Simulation summary

| Crystal | Symmetry | Theory | Remark | K/G | Longitudinal wave speed cL [km s⁻¹] | Transverse sound velocity [km s⁻¹] | Average elastic wave velocity vm [km s⁻¹] | θD [K] | Minimum phonon thermal conductivity [W/m-K] |
|---|---|---|---|---|---|---|---|---|---|
| Sc6WSb2 | P-62m, hexagonal | r2SCAN | metallic, and in good metals electrons carry most of the heat | 1.62 | 5.01 | 2.92 | 3.24 | 339 | 0.75 |
| CaPdAl5 | P4/mmm, tetragonal | r2SCAN | metallic, and in good metals electrons carry most of the heat | 1.38 | 6.70 | 4.07 | 4.50 | 507 | 1.2 |
| alpha-MnF4 | - | r2SCAN+U | - | 1.48 | 3.88 | 2.31 | 2.56 | 332 | 0.90 |
| LaTiTaIr2 | I-4m2, tetragonal | r2SCAN | metallic, and in good metals electrons carry most of the heat | 3.22 | 4.26 | 1.99 | 2.24 | 244 | 0.61 |
| Zr2Ni3CuGa2 | P3m1, trigonal | r2SCAN | metallic, and in good metals electrons carry most of the heat | 2.12 | 5.68 | 3.06 | 3.41 | 416 | 1.1 |
| ordered Hf0.5Zr0.5Si2 | Amm2, orthorhombic | r2SCAN | metallic, and in good metals electrons carry most of the heat | 1.31 | 6.47 | 3.98 | 4.39 | 514 | 1.2 |
| BaIr2Al2 | P4/nmm, tetragonal | r2SCAN | metallic, and in good metals electrons carry most of the heat | 2.49 | 3.99 | 2.04 | 2.29 | 250 | 0.61 |
| Ag2Sn2Bi | P4/mbm, tetragonal | r2SCAN | metallic, and in good metals electrons carry most of the heat | 12.2 | 2.76 | 0.75 | 0.86 | 88 | 0.28 |
| C12H14O2S | P-1, triclinic | r2SCAN+rVV10 | - | 1.96 | 3.90 | 2.15 | 2.40 | 345 | 1.1 |
| TiCuZn2 | P4/mmm | r2SCAN | metallic, and in good metals electrons carry most of the heat | 1.99 | 5.34 | 2.93 | 3.27 | 405 | 1.1 |
| C8H16Cl2CuHg2N8 | P-1, triclinic | r2SCAN+rVV10 | - | 2.76 | 2.71 | 1.34 | 1.50 | 197 | 0.58 |
| Ca3Ni3PdO8 | R-3m | r2SCAN+U | - | 1.85 | 6.97 | 3.91 | 4.35 | 570 | 1.6 |
| Pd5AuP | P4/mmm, tetragonal | r2SCAN | metallic, and in good metals electrons carry most of the heat | 3.53 | 4.54 | 2.06 | 2.32 | 279 | 0.78 |
| Zr2Ti3Ge4 | P21/c | r2SCAN | metallic, and in good metals electrons carry most of the heat | 1.52 | 6.31 | 3.74 | 4.14 | 479 | 1.2 |
| LaPt5Al2 | Immm, orthorhombic | r2SCAN | metallic, and in good metals electrons carry most of the heat | 2.65 | 4.24 | 2.13 | 2.39 | 273 | 0.70 |
| Nb4NiGe | P4/mcc, tetragonal | r2SCAN | metallic, and in good metals electrons carry most of the heat | 1.83 | 6.27 | 3.52 | 3.92 | 460 | 1.2 |
| MnSc3O7 | P21 | r2SCAN+U | - | 1.93 | 8.55 | 4.73 | 5.27 | 714 | 2.1 |
| Tb4SiBr6 | Pbam | r2SCAN+rVV10 | metallic, and in good metals electrons carry most of the heat | 1.81 | 2.65 | 1.49 | 1.66 | 154 | 0.30 |
| Sr2MgPd3Ge4 | P-4m2, tetragonal | r2SCAN | metallic, and in good metals electrons carry most of the heat | 2.48 | 4.37 | 2.24 | 2.50 | 273 | 0.66 |
| V12MnSi3 | Pmmm | r2SCAN | metallic, and in good metals electrons carry most of the heat | 1.85 | 7.22 | 4.04 | 4.50 | 573 | 1.6 |
| Sr2Zn2Ga3 | C2/m, monoclinic | r2SCAN | metallic, and in good metals electrons carry most of the heat | 1.90 | 3.82 | 2.13 | 2.37 | 243 | 0.54 |
| Rb2CdO2 | Pbcn, orthorhombic | r2SCAN | - | 3.04 | 3.54 | 1.70 | 1.91 | 205 | 0.50 |
| Ti4Co5In | P4/mmm | r2SCAN | metallic, and in good metals electrons carry most of the heat | 1.70 | 6.12 | 3.51 | 3.90 | 485 | 1.3 |
| TiSe5 | Cmcm, orthorhombic | r2SCAN+rVV10 | metallic, and in good metals electrons carry most of the heat | 1.99 | 3.27 | 1.79 | 2.00 | 205 | 0.45 |
| LiAgIn2S4 | I-4 | r2SCAN | - | 2.92 | 4.10 | 1.99 | 2.23 | 231 | 0.54 |
| MnIn2O5 | Pnma, orthorhombic | r2SCAN+U | - | 2.16 | 6.85 | 3.66 | 4.09 | 542 | 1.6 |
| C3H19NNa2O12P2 | P-1, triclinic | r2SCAN+rVV10 | - | 2.22 | 5.50 | 2.92 | 3.26 | 482 | 1.6 |
| Ca4Ag3Si | R-3m, rhombohedral | r2SCAN | metallic, and in good metals electrons carry most of the heat | 1.76 | 4.18 | 2.38 | 2.64 | 271 | 0.59 |
| Rb2CrO4 | Pnma | r2SCAN | - | 1.99 | 3.57 | 1.96 | 2.18 | 246 | 0.60 |
| Ba2Sr3Ca4 | C2/m, monoclinic | r2SCAN | metallic, and in good metals electrons carry most of the heat | 2.36 | 2.83 | 1.47 | 1.65 | 131 | 0.23 |
| ordered Ba0.75Sr0.25O | Cmmm, orthorhombic | r2SCAN | - | 1.93 | 4.82 | 2.67 | 2.97 | 324 | 0.76 |
| Co8Ni | I4/mmm | r2SCAN | metallic, and in good metals electrons carry most of the heat | 1.98 | 6.15 | 3.38 | 3.77 | 507 | 1.5 |